Simulation summary

Compound & Space group & System & Functional & Density of electronic states g(E) within roughly 0.2 eV on either side of the Fermi level [states/eV per atom] \\
\hline
VSi2 & Fddd & using the TiSi2 cell parameters & AM05 & 0.606 \\